Computed values

Calculations on CaLa₂Pd₂ in P4/mbm, tetragonal with DFT (r2SCAN) yield a ΔE_hull of 12 meV per atom, a cohesion energy of 4.30 eV per atom, a D(EF) of 0.81 per eV per atom, a band-structure Sommerfeld coefficient γ_band of 9.60 mJ/(mol K²) and a crystal density of 6.50 g/cm3. Calculations on K₂Ta₃WO₁₂ in R3̄m, rhombohedral with DFT (r2SCAN) yield a ΔE_hull of 96 meV per atom, a cohesion energy of 6.43 eV per atom, a D(EF) of 0.38 per eV per atom, a band-structure Sommerfeld coefficient γ_band of 16.0 mJ/(mol K²), a crystal density of 5.87 g/cm3 and a formation energy per atom including spin-orbit coupling of -2.671 eV per atom.